r2SCAN run on AlCr3VS8 [R3m] finished: F_vib(50 K) = 48 meV/atom, F_vib(100 K) = 47 meV/atom, F_vib(200 K) = 36 meV/atom, F_vib(298 K) = 16 meV/atom, F_vib(600 K) = -85 meV/atom, F_vib(1000 K) = -276 meV/atom
r2SCAN+U run on Fr2PuF6 [P-3m1] finished: net magnetization = 0.44 μB per atom
HSE06+D3 run on Pt1 S3 Se3 Sn2 [#156], at 3 GPa finished: calculated band gap = 0.70 eV
r2SCAN+rVV10 run on 2H-MoSe₂ finished: calculated band gap = 0.98 eV [observed: band gap = 1.1 eV (2H, indirect, bulk)]
r2SCAN+rVV10 run on V(110) on β-YF3-structured YF₃(010) finished: interfacial distance = 2.14 Å
r2SCAN+rVV10 run on Pbca HfO2(001) on Pnma LaBO3(101) finished: work of interfacial separation = 1.41 J m-2, shortest nearest-neighbour distance across the interface = 2.07 Å, interfacial dipole = 2.11 eV
r2SCAN run on Cu1 Hf4 P2 Pd1 [#6] finished: per-atom electron population of the occupied P(3p) states = 3.8, occupied P 3p band centre relative to EF = -4.58 eV
r2SCAN run on Bi1 Ru3 Sb5 [#7], (010) face finished: adsorption energy of intact H₂ (r²SCAN) = -0.65 eV
r2SCAN run on Ba2 N1 P2 Ru2 [#12] finished: optical reflectivity R at 450 nm = 41 %, optical reflectivity R at 550 nm = 41 %, optical reflectivity R at 633 nm = 44 %, optical reflectivity R at 650 nm = 44 %
PET-OMat-S (machine-learned potential) run on MgCd3Te4 [P3m1], on the lattice of MgZn3Te4 (remark: without LO-TO splitting) finished: highest phonon wavenumber at q = 0 (without LO–TO splitting) = 301 cm-1
HSE06 run on V4CN [P-3m1] finished: calculated band gap = 0.00 eV
r2SCAN run on Cr3 Ga1 Se5 [#12] finished: formation energy from the elements = -0.71 eV per atom
r2SCAN run on Li6O(AsO4)Br [F-43m] finished: per-atom electron population of the occupied As(4s) states = 0.5, normalized first moment of the occupied As 4s projected density of states about the VBM = -8.35 eV, per-atom electron population of the occupied As(4p) states = 1.2, normalized first moment of the occupied As 4p projected density of states about the VBM = -4.93 eV, per-atom electron population of the occupied O(2p) states = 5.2, normalized first moment of the occupied O 2p projected density of states about the VBM = -2.19 eV
r2SCAN+U run on NaFe2(HPO4)(PO4) [P-1] finished: elastic modulus c24 = 6.2 GPa, elastic modulus c25 = -1.0 GPa, elastic modulus c26 = 9.5 GPa, elastic modulus c34 = 1.3 GPa, elastic modulus c35 = -8.4 GPa, elastic modulus c36 = 1.5 GPa
r2SCAN+rVV10 run on Br6 Ce1 Cs1 Hg1 [#149] finished: spin splitting between the valence band edges = 1.85 eV, opposite-spin CBM relative to the overall CBM = 0.03 eV
optB86b-vdW run on Ce1 Rh3 [#221] finished: formation energy from the elements = -0.61 eV per atom